Within MACE-MPA-0 (machine-learned potential), RbLiO in P6<sub>3</sub>/mmc, hexagonal is found to have a cell volume V of 95.28 Å³ and a number of formula units Z of 2. Within r2SCAN, Pd<sub>2</sub>CuSn in Pmmn, orthorhombic is found to have a cell volume V of 123.2 Å³ and a number of formula units Z of 2. Within HSE06, InYCu<sub>4</sub> in F-43m, cubic is found to have a cell volume V (Z = 4) of 379.9 Å³ and a volume per atom of 15.83 Å³. Within r2SCAN, InGa3PSb3 in Pmm2 is found to have a cell volume V of 223.7 Å³ and a number of formula units Z of 1. Within Stillinger-Weber (force field), CdHgS2 in Pmn21 is found to have a cell volume V (8 atoms) of 199.9 Å³. MnGeSe<sub>4</sub> in C2/m, monoclinic was studied in rVV10, where its cell volume V equals 264.4 Å³, its number of formula units Z equals 2 and its volume per atom equals 22.03 Å³. Li4Nb4SO7 in Cm was studied in PBEsol, where its cell volume V (32 atoms) equals 328.0 Å³. Hf2Pt3Si4 in P-3m1 was studied in PBEsol, where its cell volume V (Z = 1) equals 159.7 Å³. In<sub>2</sub>SbTe in P4/mmm, tetragonal was studied in r2SCAN+rVV10, where its cell volume V (Z = 1) equals 114.0 Å³. Within LDA, Ga<sub>2</sub>AlSb<sub>3</sub> in Cm, monoclinic is found to have a cell volume V of 671.7 Å³, a number of atoms in the cell of 24 and a volume per atom of 27.99 Å³. Tc<sub>3</sub>Rh in Pmmn, orthorhombic was studied in r2SCAN, where its cell volume V (8 atoms) equals 112.0 Å³. TlGe3TeI5 in P3m1 was studied in r2SCAN, where its cell volume V equals 366.9 Å³ and its number of formula units Z equals 1. Within r2SCAN+rVV10, AgSbSe<sub>2</sub> in Cm, monoclinic is found to have a cell volume V of 195.3 Å³, a number of atoms in the cell of 8 and a volume per atom of 24.41 Å³. Within PBE, Mg<sub>3</sub>Cd<sub>3</sub>SeS<sub>5</sub> in P31m, trigonal is found to have a cell volume V of 301.6 Å³, a number of atoms in the cell of 12 and a volume per atom of 25.13 Å³. Within r2SCAN, Cd<sub>6</sub>HgTe<sub>7</sub> in R3m, rhombohedral is found to have a cell volume V (hexagonal axes, Z = 3) of 1483 Å³. CoIr<sub>4</sub>Zn in P4/mmm, tetragonal was studied in r2SCAN, where its cell volume V (Z = 1) equals 81.67 Å³. Sn(OH)2 in Fdd2 was studied in r2SCAN+rVV10, where its cell volume V equals 474.8 Å³ and its number of atoms in the cell equals 40. Within r2SCAN+rVV10, CsRbK<sub>2</sub>OI<sub>2</sub> in I4mm, tetragonal is found to have a cell volume V of 524.9 Å³ and a number of atoms in the cell of 14. Ru<sub>5</sub>PdAl<sub>6</sub> in Immm, orthorhombic was studied in r2SCAN, where its cell volume V equals 320.2 Å³ and its number of formula units Z equals 2. YPaPt<sub>2</sub> in Pmmn, orthorhombic was studied in r2SCAN, where its cell volume V (Z = 2) equals 178.4 Å³. Fe3Co5 in Pmmm was studied in MACE-MPA-0 (machine-learned potential), where its cell volume V (8 atoms) equals 92.37 Å³. Within r2SCAN, Zr<sub>6</sub>Co<sub>2</sub>Cu in Immm, orthorhombic is found to have a cell volume V of 689.0 Å³, a number of formula units Z of 4 and a volume per atom of 19.14 Å³. SrY<sub>4</sub>GeTe<sub>5</sub> in C2/m, monoclinic was studied in HSE06, where its cell volume V (22 atoms) equals 724.0 Å³. antiperovskite Ti<sub>3</sub>TlC was studied in PBEsol, where its cell volume V equals 74.54 Å³ and its number of atoms in the cell equals 5. RbClF2 in R-3m was studied in SevenNet-l3i5 (machine-learned potential) (remark: doubtful: it relaxed to a cell whose proportions differ from the given one's by over 8%), where its cell volume V (hexagonal axes, 12 atoms) equals 289.4 Å³. hematite (Fe<sub>2</sub>O<sub>3</sub>) was studied in r2SCAN+U+rVV10, where its cell volume V (hexagonal axes) equals 302.1 Å³ and its number of formula units Z equals 6. Sc<sub>2</sub>SeS in R-3m, rhombohedral was studied in r2SCAN, where its cell volume V (hexagonal axes, 12 atoms) equals 228.1 Å³. TaAu3Po4 in P-43m was studied in r2SCAN+rVV10, where its cell volume V (Z = 1) equals 251.4 Å³ and its volume per atom equals 31.43 Å³. Within r2SCAN+rVV10, TlC<sub>7</sub>F in P3, trigonal is found to have a cell volume V of 631.8 Å³, a number of formula units Z of 6 and a volume per atom of 11.70 Å³. Within r2SCAN+rVV10, LiMg<sub>2</sub>(OH)<sub>2</sub>F<sub>3</sub> in P3m1, trigonal is found to have a cell volume V of 99.40 Å³, a number of atoms in the cell of 10 and a volume per atom of 9.940 Å³. Within r2SCAN+rVV10, LiTl<sub>2</sub>PS<sub>4</sub> in Fddd, orthorhombic is found to have a cell volume V (Z = 8) of 1596 Å³ and a volume per atom of 24.93 Å³. Within r2SCAN+U, Hg<sub>3</sub>WO<sub>4</sub> in C2/c, monoclinic is found to have a cell volume V (Z = 4) of 574.7 Å³.